DFT results

crystal	symmetry	theory	result
Ti₈Mo₂Os	C2/m	DFT-r2SCAN	DOS at the Fermi level (SOC included) 0.99 per eV per atom
HfNiIr	P63/mmc	DFT-r2SCAN	DOS at the Fermi level (SOC included) 0.55 per eV per atom; cohesive energy with SOC 6.43 eV/atom
Tl₃Ce₂VSe₆	C2/m	r2SCAN+rVV10	DOS at the Fermi level (SOC included) 1.05 per eV per atom
BaCdIO₆	P312	DFT-r2SCAN	DOS at the Fermi level (SOC included) 0.63 per eV per atom
CuIr2O6	P321	DFT-r2SCAN	DOS at the Fermi level (SOC included) 0.64 per eV per atom; cohesive energy with SOC 4.54 eV/atom
Na₂U₂HfTe₆	C2/m	r2SCAN+rVV10	DOS at the Fermi level (SOC included) 0.14 per eV per atom
Sc2RhPtGa4	Amm2	DFT-r2SCAN	DOS at the Fermi level (SOC included) 0.50 per eV per atom
Pd₁₃Sn₂	P1̄	DFT-r2SCAN	DOS at the Fermi level (SOC included) 0.74 per eV per atom
La₁₀Ge₃Sb₃	P6̄2m	DFT-r2SCAN	DOS at the Fermi level (SOC included) 0.71 per eV per atom
TiTa2Mo	Immm	DFT-r2SCAN	DOS at the Fermi level (SOC included) 1.00 per eV per atom
TaNi₆Zn	P4/mmm	DFT-r2SCAN	DOS at the Fermi level (SOC included) 0.52 per eV per atom; cohesive energy with SOC 4.82 eV/atom
Hf₂Mo₃Si	P6₃/mmc	DFT-r2SCAN	DOS at the Fermi level (SOC included) 0.70 per eV per atom